According to r2SCAN+rVV10, monoclinic Ga$_{2}$InSb$_{3}$ (Cc, No. 9) has a unit cell volume (24 atoms) of 728.9 Å³.
At the r2SCAN+rVV10 level, cubic Ra$_{3}$SbO (Pm$\bar{3}$m, No. 221) shows a cell volume V of 170.9 Å³ and a number of atoms in the cell of 5.
At the optB86b-vdW level, alpha-Pt$_{2}$Si shows a cell volume V of 93.77 Å³ and a number of atoms in the cell of 6.
At the PET-MAD-S 1.6 (machine-learned potential) level, Hf2Ti2CN3 (Cm) shows a unit cell volume (Z = 2) of 173.1 Å³.